Computed values

Calculations on Sn2S3Te (P21/m, #11) with PBEsol+D3(BJ) yield a volume of the unit cell of 276.8 Å³ and a number of formula units Z of 2.
Calculations on L12 ScAl3 with r²SCAN yield a volume of the unit cell of 68.12 Å³ and a number of atoms in the cell of 4.
Calculations on V4Mo3Sn (Im-3m, #229) with PBE yield a volume of the unit cell (Z = 2) of 241.4 Å³.
Calculations on Rh5Ge (C2/m) with SevenNet-l3i5 (machine-learned potential) yield a volume of the unit cell of 172.3 Å³ and a number of formula units Z of 2.
Calculations on Ra4PbSe5 (I4, #79) with r2SCAN+rVV10 yield a volume of the unit cell of 751.8 Å³, a number of atoms in the cell of 20 and a volume per atom of 37.59 Å³.
Calculations on SrSiO3 (R-3m) with rigid-ion Morse (force field) yield a volume of the unit cell (hexagonal axes, Z = 9) of 511.6 Å³ and a volume per atom of 11.37 Å³.
With PBE, we obtain for Zn4InGaO7 (P63/mmc, #194) a volume of the unit cell (26 atoms) of 320.5 Å³.
Calculations on BaTiF6 (R-3m, #166) with r2SCAN+D3(BJ) yield a volume of the unit cell (hexagonal axes) of 339.2 Å³, a number of atoms in the cell of 24 and a volume per atom of 14.13 Å³.
With PET-OMat-S (machine-learned potential), we obtain for shandite-type Co3InSnS2 a volume of the unit cell (hexagonal axes, 21 atoms) of 330.4 Å³ and a volume per atom of 15.73 Å³.
Calculations on CaFCl (P63/mmc) with PBE yield a volume of the unit cell (Z = 2) of 112.3 Å³.
With PBEsol, we obtain for Sr2BiTaO6 (Pmm2, #25) a volume of the unit cell (10 atoms) of 166.6 Å³.
With PBEsol, we obtain for Ti2HfCN2 (Immm, #71) a volume of the unit cell of 123.4 Å³ and a number of atoms in the cell of 12.
With PBEsol, we obtain for cubic BaTiO3 (Pm-3m, #221) a volume of the unit cell of 62.56 Å³ and a number of formula units Z of 1.
Calculations on CsVTe2 (P4222, #93) with r2SCAN+rVV10 yield a volume of the unit cell of 612.5 Å³ and a number of atoms in the cell of 16.
Calculations on BeCd4Se2S3 (C2, #5) with r²SCAN yield a volume of the unit cell of 480.3 Å³, a number of formula units Z of 2 and a volume per atom of 24.02 Å³.
Calculations on Ta4N5 (I4/m) with PET-MAD-S 1.6 (machine-learned potential) yield a volume of the unit cell of 202.2 Å³ and a number of atoms in the cell of 18.
With r2SCAN+rVV10, we obtain for C17H14ClNO2 (P-1, #2) a volume of the unit cell (70 atoms) of 676.9 Å³ and a volume per atom of 9.670 Å³.
With PBE, we obtain for HfSnGe2O8 (C222) a volume of the unit cell (Z = 2) of 302.7 Å³.
With PET-OMat-S (machine-learned potential), we obtain for CrSn4C5 (P3m1, #156) a volume of the unit cell (10 atoms) of 153.6 Å³.
Calculations on BaMg3Te4 (Pm-3m) with WC yield a volume of the unit cell of 252.4 Å³ and a number of atoms in the cell of 8.
With PET-OMat-S (machine-learned potential), we obtain for spinel MgRh2O4 a volume of the unit cell (Z = 8) of 642.1 Å³.
Calculations on As2Se3 (R-3m, #166) with LDA yield a volume of the unit cell (hexagonal axes, 15 atoms) of 338.3 Å³ and a volume per atom of 22.55 Å³.
With r²SCAN, we obtain for TaMo2 (Cmcm) a volume of the unit cell of 195.8 Å³, a number of formula units Z of 4 and a volume per atom of 16.32 Å³.
With r2SCAN+rVV10, we obtain for GeS2 (I213, #199) a volume of the unit cell (Z = 12) of 1068 Å³ and a volume per atom of 29.67 Å³.
With PBEsol, we obtain for MgHgS2 (Pmn21, #31) a volume of the unit cell of 191.3 Å³, a number of formula units Z of 2 and a volume per atom of 23.91 Å³.
Calculations on BeZn2CdTe4 (P-42m, #111) with PBEsol yield a volume of the unit cell of 222.3 Å³, a number of atoms in the cell of 8 and a volume per atom of 27.79 Å³.
Calculations on InGaP2 (P3m1, #156) with r²SCAN yield a volume of the unit cell (4 atoms) of 91.78 Å³.
Calculations on Ga3AlP4 (Pmm2) with GFN1-xTB (tight binding) yield a volume of the unit cell of 177.7 Å³ and a number of formula units Z of 1.
Calculations on CuAu-ordered Ga2SbAs with LDA yield a volume of the unit cell (4 atoms) of 101.1 Å³.
With r²SCAN, we obtain for HfZnSi2 (P4/nmm, #129) a volume of the unit cell of 125.3 Å³ and a number of atoms in the cell of 8.
With PBEsol, we obtain for CdHgZn3S5 (R3m) a volume of the unit cell (hexagonal axes) of 644.4 Å³, a number of atoms in the cell of 30 and a volume per atom of 21.48 Å³.
Calculations on Ni4Bi2S (P4/mmm) with r2SCAN+rVV10 yield a volume of the unit cell (Z = 1) of 131.5 Å³.